With HSE06 hybrid DFT, we obtain for the La$_{\mathrm{Al}}$–Zr$_{\mathrm{Al}}$ complex in α-Al$_2$O$_3$ (remark: some electrons of La_Al–Zr_Al(-2) may be the host's own) a binding energy of the complex (La$_{\mathrm{Al}}^{0}$ + Zr$_{\mathrm{Al}}^{-}$ + e⁻ → (La$_{\mathrm{Al}}$–Zr$_{\mathrm{Al}}$)$^{2-}$, energy cost of separating the pair) of 0.88 eV.
With r2SCAN meta-GGA, we obtain for the Al$_{\mathrm{Zn}}$–F$_{\mathrm{i}}$ complex in InGaZnO$_4$ [P2/m, #10] (ordered mixed crystal) (remark: F_i can rearrange into a lower defect) a binding energy of the complex (Al$_{\mathrm{Zn}}^{+}$ + F$_{\mathrm{i}}^{-}$ → (Al$_{\mathrm{Zn}}$–F$_{\mathrm{i}}$)$^{0}$, energy cost of separating the pair) of 0.71 eV.